First-principles data

Within r2SCAN+rVV10 shifted to the HSE06 gap, Li<sub>4</sub>CuAt<sub>5</sub> (R3m, No. 160) is found to have a static refractive index n(0) of 1.99, a high-frequency dielectric constant of 3.98, an index of refraction n for 589 nm light of 2.09, a long-wavelength refractive-index anisotropy of 0.035, an optical anisotropy Δn (589 nm) of 0.081 and a direct absorption onset at α = 1 μm⁻¹ of 2.49 eV.

Within r2SCAN+rVV10 shifted to the HSE06 gap, CmH<sub>2</sub>Br (R-3m, No. 166) is found to have a static refractive index n(0) of 2.25, a high-frequency dielectric constant of 5.08, an index of refraction n for 589 nm light of 2.35, a long-wavelength refractive-index anisotropy of 0.106, an optical anisotropy Δn (589 nm) of 0.139 and an Abbe no. of 16.

Within r2SCAN shifted to the HSE06 gap, SrRuO3 (Cm) is found to have a static refractive index n(0) of 3.40, a high-frequency dielectric constant of 11.5, a long-wavelength refractive-index anisotropy of 1.174, an optical anisotropy Δn (589 nm) of 3.804 and a direct absorption onset at α = 1 μm⁻¹ of 1.28 eV.

RaPm<sub>2</sub>PdO<sub>5</sub> (P4/mbm, No. 127) was studied in r2SCAN shifted to the HSE06 gap, where its static refractive index n(0) equals 2.17, its high-frequency dielectric constant equals 4.70, its index of refraction n for 589 nm light equals 2.22, its long-wavelength refractive-index anisotropy equals 0.069, its optical anisotropy Δn (589 nm) equals 0.086 and its Abbe no. equals 28.

NaV<sub>5</sub>Br<sub>12</sub> (P1, No. 1) was studied in r2SCAN+U+rVV10 shifted to the HSE06 gap, where its static refractive index n(0) equals 2.03, its high-frequency dielectric constant equals 4.11, its index of refraction n for 589 nm light equals 1.91, its long-wavelength refractive-index anisotropy equals 0.144, its optical anisotropy Δn (589 nm) equals 0.092 and its direct absorption onset at α = 1 μm⁻¹ equals 1.40 eV.

TaOI<sub>2</sub> (C2/m, No. 12) was studied in r2SCAN+rVV10 shifted to the HSE06 gap, where its static refractive index n(0) equals 2.55, its high-frequency dielectric constant equals 6.52, its index of refraction n for 589 nm light equals 2.88, its long-wavelength refractive-index anisotropy equals 0.365, its optical anisotropy Δn (589 nm) equals 0.577 and its direct absorption onset at α = 1 μm⁻¹ equals 2.19 eV.

C<sub>12</sub>H<sub>8</sub>F<sub>6</sub>O<sub>3</sub> (P-1, No. 2) was studied in r2SCAN+rVV10 shifted to the HSE06 gap, where its static refractive index n(0) equals 1.67, its high-frequency dielectric constant equals 2.80, its index of refraction n for 589 nm light equals 1.71, its long-wavelength refractive-index anisotropy equals 0.346, its optical anisotropy Δn (589 nm) equals 0.400 and its Abbe no. equals 21.

IrLa2O6Zn (No. 148) was studied in r2SCAN shifted to the HSE06 gap, where its static refractive index n(0) equals 2.64, its high-frequency dielectric constant equals 6.97, its long-wavelength refractive-index anisotropy equals 0.303, its optical anisotropy Δn (589 nm) equals 0.922 and its direct absorption onset at α = 1 μm⁻¹ equals 1.43 eV.